When TmSb (thulium antimonide) [Fm-3m, cubic] is calculated with DFT-r2SCAN, the unit cell volume is 239.0 Å³, the number of formula units Z is 4 and the volume per atom is 29.87 Å³. We ran r2SCAN+rVV10 on C8H18N8O4S2 [P21/c] and found that its unit cell volume is 740.8 Å³ and its number of formula units Z is 2. We ran DFT (LDA) on Cl$_2$I$_2$PbSn [P-1, triclinic] and found that its unit cell volume is 387.2 Å³ and its number of formula units Z is 2. We ran DFT-PBEsol on AlNbCP [P3m1] and found that its unit cell volume is 63.36 Å³ and its number of formula units Z is 1. We ran mBEEF on BaBiSSe [R3m, rhombohedral] and found that its unit cell volume (hexagonal axes, Z = 3) is 370.9 Å³. When Li$_2$Na$_2$SeTe [P4mm, tetragonal] is calculated with DFT-r2SCAN, the unit cell volume is 145.2 Å³ and the number of formula units Z is 1. When Al$_4$Co$_4$GeSi$_3$ [I4mm, tetragonal] is calculated with DFT-r2SCAN, the unit cell volume is 318.1 Å³, the number of atoms in the cell is 24 and the volume per atom is 13.26 Å³. When LaSe$_2$ (lanthanum diselenide) [P2$_1$/c, monoclinic] is calculated with PBEsol+D3(BJ), the unit cell volume (Z = 4) is 288.6 Å³ and the volume per atom is 24.05 Å³. When CaLuSi$_2$ [Amm2, orthorhombic] is calculated with PET-OMat-S (machine-learned potential), the unit cell volume (Z = 2) is 173.2 Å³. We ran SG4 on Ba2SrWSe6 [C2/m] and found that its unit cell volume (Z = 2) is 580.6 Å³. When Ta3Ag2Au [C2/m] is calculated with DFT-PBEsol, the unit cell volume (12 atoms) is 202.7 Å³. We ran DFT-PBEsol on Ge11Si [Cm] and found that its unit cell volume is 544.9 Å³ and its number of atoms in the cell is 24.